Simulation summary

Formula, Symmetry, Case, Theory, Remark, Result
ScSbS3, Pnma, -, r2SCAN+rVV10, -, frequency of the lowest Γ-point optical mode 40 cm⁻¹; highest Γ-point phonon frequency including LO–TO splitting 375 cm⁻¹; average frequency of the IR-active modes 72 cm⁻¹
V4WCr5, P4/mmm, -, DFT (r2SCAN), -, modulus of rigidity (G) 75.5 GPa; Young's modulus 196 GPa; Poisson's ratio σ 0.30; D_calc 8.36 g/cm^3; bulk modulus 162 GPa; universal anisotropy index A^U 0.95
non-crystalline As40Te25S35 (at.%), -, -, r2SCAN+rVV10, a learned potential made the glass, harmonic heat capacity at 100 K 0.223 J/(g K); harmonic heat capacity at 150 K 0.270 J/(g K); harmonic heat capacity at 200 K 0.295 J/(g K); harmonic heat capacity at 250 K 0.310 J/(g K); harmonic heat capacity at 300 K 0.318 J/(g K); harmonic heat capacity at 400 K 0.328 J/(g K)
CsRbCdCl4, I4mm, -, r2SCAN+rVV10, -, electron eff. mass (ab plane) 0.42 m₀; me*[001] 0.90 m₀
Ag5O2(PO4)2, P-1, -, DFT (r2SCAN), -, ΔE_hull 42 meV/atom; cohesive energy of the solid 4.01 eV per atom; D_calc 5.51 g/cm^3
TiS3, P21/m, -, TASK, -, calculated TASK lowest direct band gap minus fundamental band gap 0.03 eV
Zr3BN5, Pmmm, -, DFT (r2SCAN), -, magnetic moment 0.0 Bohr magnetons per atom
LaLuV2O8, I-4m2, (100)-plane biaxial strain: -1.6%, DFT (r2SCAN), -, calculated minimum direct band gap 3.401 eV